Calculated properties

We ran LDA on KLiNb2S6 [R32] and found that its unit cell volume (hexagonal axes) is 606.2 Å³ and its number of formula units Z is 3.

We ran r²SCAN on Ca2PbMoO6 [Pc] and found that its cell volume V is 273.6 Å³ and its number of atoms in the cell is 20.

We ran r²SCAN+rVV10 on Zn3BN3 [P63/mmc] and found that its cell volume (14 atoms) is 161.3 Å³.

When MnB2O4 [C222, orthorhombic] is calculated with r²SCAN+U, the unit-cell volume (Z = 2) is 114.4 Å³.

When CoPtSi4 [P4/mmm, tetragonal] is calculated with r²SCAN, the volume of the unit cell is 84.54 Å³ and the number of formula units Z is 1.

We ran PET-MAD-S 1.6 (machine-learned potential) on Mg7CdO8 [Pmmm, orthorhombic] and found that its volume of the conventional unit cell (16 atoms) is 157.2 Å³.

When LiInGeS4 [Imma, orthorhombic] is calculated with r²SCAN+rVV10, the unit cell volume is 551.0 Å³, the number of formula units Z is 4 and the volume per atom is 19.68 Å³.

We ran GGA-PBEsol on LaPdGeN [P4/nmm] and found that its unit cell volume (Z = 2) is 137.1 Å³ and its volume per atom is 17.13 Å³.

We ran HSE on NaInF4 [P21/c, monoclinic] and found that its volume of the conventional unit cell (Z = 2) is 177.2 Å³ and its volume per atom is 14.77 Å³.

When Pb2AgCuS2F2 [P-4m2, tetragonal] is calculated with PET-MAD-S 1.6 (machine-learned potential), the cell volume is 145.4 Å³, the number of atoms in the cell is 8 and the volume per atom is 18.18 Å³.

When LaNi3Cu2 [P6/mmm, hexagonal] is calculated with HSE, the cell volume V is 87.91 Å³ and the number of atoms in the cell is 6.

We ran GGA-PBEsol on BaSrRu2O6 [Amm2] and found that its volume of the conventional unit cell (20 atoms) is 250.1 Å³.

We ran r²SCAN+rVV10 on chalcopyrite copper indium disulfide and found that its cell volume V is 335.0 Å³, its number of atoms in the cell is 16 and its volume per atom is 20.94 Å³.

When CsMgRhCl6 [P312] is calculated with BEEF-vdW, the unit cell volume is 281.4 Å³ and the number of formula units Z is 1.

When silicon(IV) oxide (SiO2) [Pccn, orthorhombic] is calculated with r²SCAN, the conventional cell volume (Z = 8) is 326.5 Å³ and the volume per atom is 13.60 Å³.

When Al2AsSb [R3m] is calculated with PET-MAD-S 1.6 (machine-learned potential), the volume of the unit cell (hexagonal axes) is 314.0 Å³ and the number of formula units Z is 3.

We ran GGA-PBEsol on Hg2CdZnTe4 [I-4] and found that its unit cell volume is 521.6 Å³, its number of atoms in the cell is 16 and its volume per atom is 32.60 Å³.

We ran Stillinger-Weber (force field) on Cd2HgTe3 [Cmc21] and found that its volume of the unit cell is 813.2 Å³ and its number of atoms in the cell is 24.

When Sc4Mn2In5 [Ibam, orthorhombic] is calculated with GGA-PBE, the unit cell volume (Z = 4) is 949.1 Å³.

We ran r²SCAN on Rh3Zn2Al [Cmmm, orthorhombic] and found that its unit cell volume (Z = 4) is 317.8 Å³ and its volume per atom is 13.24 Å³.

We ran GGA-PBEsol on Sc2AlSi3 [Amm2, orthorhombic] and found that its unit cell volume (12 atoms) is 196.8 Å³.

When V5GaSb2 [I4/mcm, tetragonal] is calculated with r²SCAN, the conventional cell volume is 521.9 Å³ and the number of formula units Z is 4.

When zinc-blende AlP [F-43m] is calculated with RPBE, the volume of the conventional unit cell is 169.9 Å³ and the number of formula units Z is 4.

When NiGe6 [P-3m1, trigonal] is calculated with r²SCAN, the cell volume V (Z = 2) is 270.6 Å³ and the volume per atom is 19.33 Å³.

We ran r²SCAN on LiMg2TcN4 [Pc, monoclinic] and found that its unit-cell volume (Z = 2) is 198.6 Å³.

We ran GGA-PBEsol on Ni7RhPd2 [C2] and found that its unit cell volume is 233.6 Å³ and its number of atoms in the cell is 20.

We ran SevenNet-l3i5 (machine-learned potential) on Sn2GeSiP4 [I-4, tetragonal] (remark: doubtful: it relaxed to a cell whose proportions differ from the given one's by over 8%) and found that its cell volume V is 386.8 Å³, its number of atoms in the cell is 16 and its volume per atom is 24.18 Å³.

We ran BEEF-vdW on SnCdSeTe [P63mc, hexagonal] and found that its cell volume (Z = 2) is 293.9 Å³.

We ran GGA-PBEsol on Pb2Cd2SnSe5 [P1, triclinic] and found that its volume of the conventional unit cell is 255.5 Å³ and its number of formula units Z is 1.

We ran GGA-PBEsol on Sc3B5AsP7 [Pm, monoclinic] and found that its conventional cell volume is 238.4 Å³ and its number of atoms in the cell is 16.

We ran MACE-MPA-0 (machine-learned potential) on NbMoN2 [P-6m2] and found that its volume of the conventional unit cell (4 atoms) is 41.79 Å³.

We ran AM05 on NiRhAl2 [Fm-3m, cubic] and found that its unit cell volume is 202.0 Å³, its number of formula units Z is 4 and its volume per atom is 12.62 Å³.